Calculated properties

| compound | symmetry | theory | result |
|---|---|---|---|
| Cu2HgSnS4 | I-42m | r2SCAN-L | conventional cell volume (Z = 2) 346.0 Å³ |
| Au4Pd3 | I4/mmm | SevenNet-l3i5 (machine-learned potential) | conventional cell volume 236.9 Å³; number of atoms in the cell 14 |
| beta-tin silicon | - | r²SCAN | conventional cell volume (4 atoms) 61.10 Å³ |
| SrBiFeTiO6 | R3 | r²SCAN | conventional cell volume (hexagonal axes, 30 atoms) 371.1 Å³ |
| LuAlB2O6 | R-3 | HSE06 | conventional cell volume (hexagonal axes) 286.3 Å³; number of atoms in the cell 30 |
| CuMn2O3 | I4/mmm | SevenNet-0 (machine-learned potential) | conventional cell volume 127.8 Å³; number of formula units Z 2 |
| CaFe4As3 | Pnma | r²SCAN | conventional cell volume 530.9 Å³; number of formula units Z 4 |
| sodium thioarsenate | I-43m | PBEsol+D3(BJ) | conventional cell volume 318.3 Å³; number of atoms in the cell 16 |
| Li2AgPb | F-43m | PET-MAD-S 1.6 (machine-learned potential) | conventional cell volume (Z = 4) 301.7 Å³ |
| CaAl2C2 | P-3m1 | LAK | conventional cell volume 65.18 Å³; number of formula units Z 1; volume per atom 13.04 Å³ |
| ZrV4IrGa2 | I4/mmm | GGA-PBEsol | conventional cell volume 227.8 Å³; number of formula units Z 2 |
| Sr2InSi | C2 | r2SCAN+SOC | conventional cell volume (Z = 2) 256.4 Å³ |
| brownmillerite Sr2Fe2O5 | Ima2 | r2SCAN+U | conventional cell volume (36 atoms) 489.6 Å³ |
| spinel zinc indate | Fd-3m | r²SCAN | conventional cell volume 711.2 Å³; number of formula units Z 8 |
| SrCa3Au6Ag2 | F222 | r²SCAN | conventional cell volume 1129 Å³; number of formula units Z 4; volume per atom 23.53 Å³ |
| LaScZn2 | Fm-3m | PET-OMAD-S (machine-learned potential) | conventional cell volume 347.8 Å³; number of atoms in the cell 16 |